Calculated properties

We ran DFT (PBEsol) on Ga5Sb4Bi (space group #8) and found that its unit cell volume (20 atoms) is 584.3 Å³.

When zinc-blende CdSe (space group F-43m) is calculated with r2SCAN meta-GGA, the unit-cell volume (8 atoms) is 231.8 Å³.